With HSE06, we obtain for platinum on the silicon site (Pt_Si) in amorphous O63.64La18.18Si18.18 (remark: this method missed its lab check; a learned potential made the glass) a standard deviation over sites of the vertical level above valence band (charge 0 to -1) of 1.00 eV, a standard deviation over sites of the vertical level above valence band (charge -1 to 0) of 0.26 eV, a standard deviation over sites of the vertical level above valence band (charge -1 to -2) of 0.43 eV, a standard deviation over sites of the vertical level above valence band (charge -2 to -1) of 0.31 eV and a standard deviation over sites of the vertical level above valence band (charge -3 to -2) of 0.60 eV.
With HSE06, we obtain for vanadium on the silicon site in amorphous N57.14Si42.86 (remark: this method missed its lab check in oxides; a learned potential made the glass) a standard deviation over sites of the vertical level above valence band (charge +1 to 0) of 0.65 eV, a standard deviation over sites of the vertical level above valence band (charge 0 to -1) of 0.58 eV and a standard deviation over sites of the vertical level above valence band (charge -1 to 0) of 0.26 eV.
Calculations on nitrogen on the oxygen site (N_O) in amorphous O60La20Al20 with HSE06 (remark: this method missed its lab check; a learned potential made the glass) yield a standard deviation over sites of the vertical level above valence band (charge 0 to -1) of 0.30 eV and a standard deviation over sites of the vertical level above valence band (charge -1 to 0) of 0.17 eV.
With HSE06, we obtain for electrons trapped by the film itself in amorphous Se50As30Ge20 (remark: this method missed its lab check; a learned potential made the glass) a standard deviation over sites of the vertical level above valence band (charge -1 to 0) of 0.15 eV.
Calculations on interstitial Fe in amorphous ZrO2 with HSE06 (remark: this method missed its lab check; a learned potential made the glass) yield a standard deviation over sites of the vertical level above valence band (charge +4 to +3) of 0.26 eV, a standard deviation over sites of the vertical level above valence band (charge +3 to +2) of 0.32 eV, a standard deviation over sites of the vertical level above valence band (charge +2 to +3) of 0.33 eV, a standard deviation over sites of the vertical level above valence band (charge +2 to +1) of 0.06 eV, a standard deviation over sites of the vertical level above valence band (charge +1 to +2) of 0.12 eV and a standard deviation over sites of the vertical level above valence band (charge 0 to +1) of 0.08 eV.
With HSE06, we obtain for antimony on the titanium site (Sb_Ti) in amorphous O66.67Ti33.33 (remark: this method missed its lab check; a learned potential made the glass) a standard deviation over sites of the vertical level above valence band (charge 0 to +1) of 0.21 eV, a standard deviation over sites of the vertical level above valence band (charge 0 to -1) of 0.15 eV and a standard deviation over sites of the vertical level above valence band (charge -1 to 0) of 0.21 eV.
Calculations on zirconium on the hafnium site (Zr_Hf) in amorphous O66.67Hf16.67Si16.67 with HSE06 (remark: this method missed its lab check; a learned potential made the glass) yield a standard deviation over sites of the vertical level above valence band (charge +1 to 0) of 0.52 eV and a standard deviation over sites of the vertical level above valence band (charge -1 to 0) of 0.29 eV.
With HSE06, we obtain for nickel on the aluminum site (Ni_Al) in amorphous O60Al40 (remark: this method missed its lab check; a learned potential made the glass; only 3 of 6 sites gave a value; often inside a band) a standard deviation over sites of the vertical level above valence band (charge -1 to -2) of 0.14 eV.
With HSE06, we obtain for O vacancy in amorphous HfAl2O5 (remark: this method missed its lab check; a learned potential made the glass) a standard deviation over sites of the vertical level above valence band (charge +2 to +1) of 0.28 eV, a standard deviation over sites of the vertical level above valence band (charge +1 to +2) of 0.40 eV, a standard deviation over sites of the vertical level above valence band (charge +1 to 0) of 0.25 eV, a standard deviation over sites of the vertical level above valence band (charge 0 to +1) of 0.53 eV, a standard deviation over sites of the vertical level above valence band (charge -1 to 0) of 0.35 eV and a standard deviation over sites of the vertical level above valence band (charge -2 to -1) of 0.65 eV.
Calculations on the Nᵢ defect in amorphous indium-gallium-zinc-oxygen (14.3 at.% In, 14.3 at.% Ga, 14.3 at.% Zn and 57.1 at.% O) with HSE06 (remark: this method missed its lab check; a learned potential made the glass; only 2 of 6 sites gave a value) yield a standard deviation over sites of the vertical level above valence band (charge -2 to -3) of 0.31 eV.
With HSE06, we obtain for an oxygen vacancy defect (Vac_O) in amorphous O66.67Ge33.33 (remark: this method missed its lab check; a learned potential made the glass; often inside a band) a standard deviation over sites of the vertical level above valence band (charge +1 to +2) of 0.63 eV, a standard deviation over sites of the vertical level above valence band (charge 0 to +1) of 0.22 eV and a standard deviation over sites of the vertical level above valence band (charge -1 to -2) of 0.22 eV.
Calculations on Y on Si's site in amorphous Si2N2O with HSE06 (remark: this method missed its lab check in oxides; a learned potential made the glass) yield a standard deviation over sites of the vertical level above valence band (charge 0 to -1) of 0.38 eV.
With HSE06, we obtain for interstitial C in amorphous Al2SiO5 (remark: this method missed its lab check; a learned potential made the glass; HSE06 spreads holes too much in silica; often inside a band) a standard deviation over sites of the vertical level above valence band (charge 0 to -1) of 0.39 eV and a standard deviation over sites of the vertical level above valence band (charge -1 to -2) of 0.52 eV.
Calculations on holes trapped by the film itself in amorphous O71.43Nb28.57 with HSE06 (remark: this method missed its lab check; a learned potential made the glass; only 2 of 6 sites gave a value) yield a standard deviation over sites of the vertical level above valence band (charge +1 to +2) of 0.04 eV.
Calculations on an oxygen vacancy defect (Vac_O) in amorphous O60Sc40 with HSE06 (remark: this method missed its lab check; a learned potential made the glass; only 2 of 6 sites gave a value) yield a standard deviation over sites of the vertical level above valence band (charge -1 to -2) of 0.03 eV.